DFT results

Task: estimate the r2SCAN+rVV10 result for Cu(111)/Fe3C(010).
Answer: separation work 3.66 J/m2, minimum interfacial distance 2.39 Å and contact potential 0.37 eV

Task: estimate the LDA result for Heusler Ni2MnSb (space group Fm-3m) (remark: doubtful: it includes the strain energy of another functional's geometry).
Answer: formation energy per atom 0.0 eV per atom

Q: What does r2SCAN+U shifted to the HSE06 gap give for VMn2F6 (space group P4_2/mnm)?
A: The direct absorption onset at α = 1 μm⁻¹ is 4.67 eV, the calculated absorption threshold measured from the band-gap energy is 1.63 eV, the direct absorption onset at α = 10 μm⁻¹ is 8.07 eV, the optical absorption coefficient for vertical transitions at a wavelength of 589 nm is 0.00 per μm and the maximum theoretical PV efficiency for a 0.5-micrometer-thick absorber (direct absorption only) is 0.1 %.

Q: What does r2SCAN+rVV10 and r2SCAN give for Zn(NO3)2·2H2O (space group P2_1/c)?
A: The electron Fröhlich parameter αe is 8.48, the hole–LO-phonon Fröhlich coupling αh is 6.67 and the effective LO phonon energy ħω_LO is 55 meV.

Task: estimate the r2SCAN result for InNb3O9 (space group P21) (remark: signs depend on the cell's orientation).
Answer: electronic part of the linear electro-optic coefficient r22 -0.74 pm/V, electronic part of the linear electro-optic coefficient r43 -0.26 pm/V, electronic part of the linear electro-optic coefficient r12 -0.06 pm/V, electronic part of the linear electro-optic coefficient r32 -0.25 pm/V, electronic part of the linear electro-optic coefficient r61 -0.06 pm/V and electronic part of the linear electro-optic coefficient r63 -0.18 pm/V

Task: estimate the r2SCAN result for HfCrCuS4 (space group P2).
Answer: electron effective mass 1.20 m_0

Q: What does r2SCAN give for InAu6Y (space group Pmm2)?
A: The zz component of the Y electric-field-gradient tensor in its principal axis system is 3.56 ×10²¹ V/m², the η of the EFG at Y is 0.34, the zz component of the In electric-field-gradient tensor in its principal axis system is -2.03 ×10²¹ V/m², the η of the EFG at In is 0.40, the absolute value of the nuclear quadrupole coupling constant of indium is 37.8 MHz and the highest-frequency In NQR line is 6.22 MHz.

Task: estimate the r2SCAN result for GaCrTiC (space group P-6m2).
Answer: interband imaginary permittivity ε″ at 3 eV 16 and interband imaginary permittivity ε″ at 5 eV 13